Crystal, Symmetry, Theory, Remark, Result
Cd2SeTe, P-4m2, PBEsol, -, unit cell volume 124.6 Å³; number of atoms in the cell 4
Ra2CaPuO6, C2/m, r2SCAN, -, volume of the unit cell (Z = 2) 333.2 Å³
TiCrC₂, R3̄m, PBE, doubtful, "volume of the conventional unit cell (hexagonal axes, Z = 3) 110.4 Å³"
Ag₆SbAsS₆, R3, r2SCAN, -, volume of the conventional unit cell (hexagonal axes) 936.6 Å³; number of formula units Z 3
Sc₄O₄(OH)₃F, Cm, r2SCAN, -, volume of the unit cell 302.7 Å³; number of atoms in the cell 30
LaCo3Al3, P4/nmm, r2SCAN, -, volume of the unit cell 215.9 Å³; number of atoms in the cell 14
RbNaMg₂P₂, P4mm, PET-MAD-S 1.6 (machine-learned potential), -, volume of the unit cell (6 atoms) 151.2 Å³
Rh₃PbGe₂, P2₁/c, r2SCAN, -, unit-cell volume 401.8 Å³; number of atoms in the cell 24
Sr₂CuNi₂O₅, Cmmm, PBE+U, -, volume of the conventional unit cell (20 atoms) 269.6 Å³; volume per atom 13.48 Å³
LiTa₅Ru₆, Immm, r2SCAN, -, cell volume V (Z = 2) 364.3 Å³
ZnIn2SiO6, I4/m, LDA, -, unit cell volume 200.2 Å³; number of formula units Z 2; volume per atom 10.01 Å³
NbMo₃Se₇Te, P3m1, r2SCAN+D3(BJ), -, cell volume 256.3 Å³; number of formula units Z 1
Cr₃Ge, Fm3̄m, r2SCAN, doubtful, volume of the unit cell (Z = 4) 211.7 Å³
MgZn₂Al₆, C2/m, r2SCAN, -, cell volume (18 atoms) 292.7 Å³; volume per atom 16.26 Å³
Y₁₅WO₁₈(O₂)₇, Cm, r2SCAN, -, unit cell volume 1230 Å³; number of formula units Z 2
B₂NP, Pmn2₁, PET-MAD-S 1.6 (machine-learned potential), -, conventional cell volume 69.44 Å³; number of atoms in the cell 8